DFT results

DFT-r2SCAN gives pyrochlore samarium dititanate (remark: 4f moments left out) a net moment per formula unit of 0.00 μB.